Simulation summary

Mg2MoO4(SeO3) [P21], at 300 K
functional: r2SCAN meta-GGA
κL: 2.1 W/(m K)
lattice thermal conductivity without isotope scattering: 2.1 W/(m K)
lattice thermal conductivity at a grain size of 100 nm: 1.6 W/(m K)
thermal diffusivity due to phonons: 0.94 mm²/s
isochoric heat capacity per unit volume: 2.20 MJ/(m³ K)
anharmonic linewidth/frequency (heat-capacity-weighted, %): 3.2

ordered Ga1.75Al0.25O3 [P-1], evaluated at temperature T = 300 K
functional: r2SCAN meta-GGA
κL: 13 W/(m K)
lattice thermal conductivity without isotope scattering: 13 W/(m K)
lattice thermal conductivity at a grain size of 100 nm: 6.9 W/(m K)
thermal diffusivity due to phonons: 4.6 mm²/s
isochoric heat capacity per unit volume: 2.89 MJ/(m³ K)
anharmonic linewidth/frequency (heat-capacity-weighted, %): 1.3

AlOCl (aluminum oxychloride) [Pca21], evaluated at temperature T = 300 K
functional: r²SCAN+rVV10
κL: 5.8 W/(m K)
lattice thermal conductivity without isotope scattering: 5.9 W/(m K)
lattice thermal conductivity at a grain size of 100 nm: 5.2 W/(m K)
thermal diffusivity due to phonons: 3.5 mm²/s
isochoric heat capacity per unit volume: 1.66 MJ/(m³ K)
anharmonic linewidth/frequency (heat-capacity-weighted, %): 2.4

ErAsSe [Pnma], evaluated at temperature T = 600 K
functional: r2SCAN meta-GGA
remark: metallic, and in good metals electrons carry most of the heat; the lattice part leaves out scattering by electrons, so may be too high
κL: 2.7 W/(m K)
lattice thermal conductivity without isotope scattering: 2.7 W/(m K)
lattice thermal conductivity at a grain size of 100 nm: 2.3 W/(m K)
thermal diffusivity due to phonons: 1.4 mm²/s
isochoric heat capacity per unit volume: 1.89 MJ/(m³ K)
anharmonic linewidth/frequency (heat-capacity-weighted, %): 1.8

SrMg3TiN4 [Cm], evaluated at temperature T = 300 K
functional: r2SCAN meta-GGA
κL,a: 7.6 W/(m K)
lattice thermal conductivity along [010]: 12 W/(m K)
lattice part of the thermal conductivity along c: 6.9 W/(m K)

InSnMoO6 [P42nm], evaluated at temperature T = 300 K
functional: r²SCAN+U
κL: 17 W/(m K)
lattice thermal conductivity without isotope scattering: 17 W/(m K)
lattice thermal conductivity at a grain size of 100 nm: 9.4 W/(m K)
thermal diffusivity due to phonons: 6.4 mm²/s
isochoric heat capacity per unit volume: 2.60 MJ/(m³ K)
anharmonic linewidth/frequency (heat-capacity-weighted, %): 1.4

Be2Ge2AsP3 [C2], at 300 K
functional: r2SCAN meta-GGA
κL,a: 54 W/(m K)
lattice thermal conductivity along [010]: 50 W/(m K)
lattice part of the thermal conductivity along c: 51 W/(m K)

CaMoN3 [C2/m], evaluated at temperature T = 300 K
functional: r2SCAN meta-GGA
κL,a: 5.2 W/(m K)
lattice thermal conductivity along [010]: 10 W/(m K)
lattice part of the thermal conductivity along c: 7.1 W/(m K)

Nb2Ir2InSb [I-42d], evaluated at temperature T = 300 K
functional: r2SCAN meta-GGA
κL: 15 W/(m K)
lattice thermal conductivity without isotope scattering: 15 W/(m K)
lattice thermal conductivity at a grain size of 100 nm: 8.1 W/(m K)
thermal diffusivity due to phonons: 7.7 mm²/s
isochoric heat capacity per unit volume: 1.97 MJ/(m³ K)
anharmonic linewidth/frequency (heat-capacity-weighted, %): 0.41

Li4Be3(PO4)3Br sodalite, evaluated at temperature T = 600 K
functional: r2SCAN meta-GGA
κL: 4.9 W/(m K)
lattice thermal conductivity without isotope scattering: 4.9 W/(m K)
lattice thermal conductivity at a grain size of 100 nm: 3.4 W/(m K)
thermal diffusivity due to phonons: 1.6 mm²/s
isochoric heat capacity per unit volume: 3.08 MJ/(m³ K)
anharmonic linewidth/frequency (heat-capacity-weighted, %): 2.7

Fe3B7O13Cl [R3c], at 300 K
functional: r²SCAN+U
κL,a: 9.4 W/(m K)
lattice thermal conductivity along [010]: 9.4 W/(m K)
lattice part of the thermal conductivity along c: 11 W/(m K)

SrAl2Te4 [I422], evaluated at temperature T = 600 K
functional: r²SCAN+rVV10
κL,a: 0.54 W/(m K)
lattice thermal conductivity along [010]: 0.54 W/(m K)
lattice part of the thermal conductivity along c: 1.4 W/(m K)

CoMnCr4S8 [F-43m], evaluated at temperature T = 300 K
functional: r2SCAN meta-GGA
κL: 20 W/(m K)
lattice thermal conductivity without isotope scattering: 20 W/(m K)
lattice thermal conductivity at a grain size of 100 nm: 8.1 W/(m K)
thermal diffusivity due to phonons: 9.9 mm²/s
isochoric heat capacity per unit volume: 2.04 MJ/(m³ K)
anharmonic linewidth/frequency (heat-capacity-weighted, %): 0.53

Y3ONS2 [C2/m], evaluated at temperature T = 600 K
functional: r2SCAN meta-GGA
κL,a: 3.2 W/(m K)
lattice thermal conductivity along [010]: 5.2 W/(m K)
lattice part of the thermal conductivity along c: 2.6 W/(m K)

CuGa5S8 [P-42m], at 300 K
functional: r2SCAN meta-GGA
κL,a: 11 W/(m K)
lattice thermal conductivity along [010]: 11 W/(m K)
lattice part of the thermal conductivity along c: 7.5 W/(m K)

YPSe3S [P-1], evaluated at temperature T = 600 K
functional: r²SCAN+rVV10
κL,a: 1.4 W/(m K)
lattice thermal conductivity along [010]: 1.0 W/(m K)
lattice part of the thermal conductivity along c: 0.44 W/(m K)